Calculated properties

Crystal  Space group  Method  Conventional cell volume [Å³]  Number of atoms in the cell
CsBa$_2$SnS$_4$Cl  P2$_1$/c  revPBE+D3  1107  36